Calculated properties

With r2SCAN, we obtain for AuGaS2 in Cc (at 600 K) a median group velocity of heat-carrying phonons along the direction of highest thermal conductivity of 1.6 km/s and a median relaxation time τ of the heat carriers in the direction of maximum thermal conductivity of 17 ps.
Calculations on YNb$_3$S$_6$ in P6$_3$/mcm (at 300 K) with r2SCAN yield a median phonon group velocity (heat-carrying modes, minimum-κ direction) of 2.2 km/s and a median lifetime of heat-carrying phonons along the direction of lowest thermal conductivity of 24 ps.
With r2SCAN+rVV10, we obtain for KCuS in Pnma (at 300 K) a median phonon group velocity (heat-carrying modes, minimum-κ direction) of 1.1 km/s and a median lifetime of heat-carrying phonons along the direction of lowest thermal conductivity of 8.9 ps.
Calculations on Na5Nd4Si4O16F in I-4 (at 300 K) with r2SCAN yield a thermal-conductivity-weighted median phonon group velocity of 2.4 km/s.
Calculations on Ta$_2$Se in P4/nmm (at 300 K) with r2SCAN+rVV10 yield a median phonon group velocity (heat-carrying modes, minimum-κ direction) of 1.3 km/s and a median lifetime of heat-carrying phonons along the direction of lowest thermal conductivity of 110 ps.
With r2SCAN, we obtain for SrSbAsO6 in P312 (at 300 K) a median group velocity of heat-carrying phonons along the direction of highest thermal conductivity of 2.4 km/s and a median relaxation time τ of the heat carriers in the direction of maximum thermal conductivity of 12 ps.
With r2SCAN, we obtain for NaBaBO$_3$ in C2/m (at 300 K) a thermal-conductivity-weighted median phonon group velocity of 2.7 km/s and a median heat-carrier lifetime of 3.4 ps.
Calculations on ScSiTe3 in P-31m (at 300 K) with r2SCAN+rVV10 yield a median phonon group velocity (heat-carrying modes, minimum-κ direction) of 1.0 km/s and a median lifetime of heat-carrying phonons along the direction of lowest thermal conductivity of 44 ps.
Calculations on kieserite-type CoSeO4·H2O (at 300 K) with r2SCAN+U yield a thermal-conductivity-weighted median phonon group velocity of 2.4 km/s.
With r2SCAN+rVV10, we obtain for alphaII-VO(PO$_4$) (at 300 K) a median phonon group velocity (heat-carrying modes, minimum-κ direction) of 2.0 km/s and a median lifetime of heat-carrying phonons along the direction of lowest thermal conductivity of 9.4 ps.
Calculations on ZnGe(PO$_4$)$_2$ in C2/m (at 300 K) with r2SCAN yield a median phonon group velocity (heat-carrying modes, minimum-κ direction) of 1.5 km/s and a median lifetime of heat-carrying phonons along the direction of lowest thermal conductivity of 1.4 ps.
With r2SCAN+rVV10, we obtain for SO$_3$ in P2$_1$/c (at 300 K) a thermal-conductivity-weighted median phonon group velocity of 2.4 km/s.
Calculations on BeB$_2$C$_2$ in Pmmn (at 300 K) with r2SCAN yield a median group velocity of heat-carrying phonons along the direction of highest thermal conductivity of 8.8 km/s and a median relaxation time τ of the heat carriers in the direction of maximum thermal conductivity of 17 ps.
Calculations on BiMn$_3$(BO$_3$)$_4$ in C2 (at 600 K) with r2SCAN+U yield a median group velocity of heat-carrying phonons along the direction of highest thermal conductivity of 2.1 km/s and a median relaxation time τ of the heat carriers in the direction of maximum thermal conductivity of 1.6 ps.
Calculations on VP2S6 in P1 (at 600 K) with r2SCAN+rVV10 yield a median phonon group velocity (heat-carrying modes, minimum-κ direction) of 1.9 km/s and a median lifetime of heat-carrying phonons along the direction of lowest thermal conductivity of 15 ps.
Calculations on Lu(SeO$_3$)Cl in Pnma (at 300 K) with r2SCAN yield a median group velocity of heat-carrying phonons along the direction of highest thermal conductivity of 2.1 km/s and a median relaxation time τ of the heat carriers in the direction of maximum thermal conductivity of 7.1 ps.